Simulation summary

Crystal  Space group  Theory  Result
SnNiIn2  P3m1  rSCAN  unit cell volume 88.90 Å³; number of formula units Z 1
tetragonal AgBr₂Na  P4/mmm, No. 123  r²SCAN  unit cell volume 100.0 Å³; number of atoms in the cell 4
tetragonal As₂BeSi₄  I4₁/amd, No. 141  r²SCAN  cell volume 545.7 Å³; number of formula units Z 4; volume per atom 19.49 Å³
rhombohedral cadmium sulphide (CdS)  R3m, No. 160  Stillinger-Weber (force field)  cell volume (hexagonal axes) 745.0 Å³; number of atoms in the cell 30; volume per atom 24.83 Å³